| Formula | Symmetry | Theory | Result |
|---|---|---|---|
| monoclinic Be3ZnSe3Te | Pm, monoclinic | r2SCAN+SOC | unit cell volume 159.5 Å³; number of formula units Z 1; volume per atom 19.94 Å³ |
| rhombohedral Ga2AsSb | R3m, rhombohedral | CHGNet 0.3.0 (machine-learned potential) | unit cell volume (hexagonal axes) 639.0 Å³; number of formula units Z 6 |
| orthorhombic Li2BeS2 | Pna21, orthorhombic | DFT-PBE | volume of the conventional unit cell (20 atoms) 296.0 Å³; volume per atom 14.80 Å³ |
| rhombohedral Pb4Hg2SnTe7 | R3m, rhombohedral | DFT-r2SCAN | volume of the conventional unit cell (hexagonal axes) 1366 Å³; number of formula units Z 3 |